| compound | symmetry | theory | calculated band gap [eV] |
|---|---|---|---|
| Nb4Fe3CoSb4 | P-43m | r2SCAN meta-GGA | 0.00 |
| strontium calcium iron oxide (SrCaFeO4) | I4mm | HSE06 hybrid DFT | 0.00 |
| OsCs2BrCl5 | I4mm | HSE06 hybrid DFT | 1.49 |
| CuSeO4·5H2O | P-1 | HSE06 hybrid DFT | 4.63 |
| FeTi3P6O24 | R3 | HSE06 hybrid DFT | 0.72 |
| TiMnGe2 | Pbam | r2SCAN meta-GGA | 0.00 |
| NbHfCSb | P63mc | PBEsol+DMFT | 0.00 |
| Ru3Ir intermetallic | P63/mmc | r2SCAN meta-GGA | 0.00 |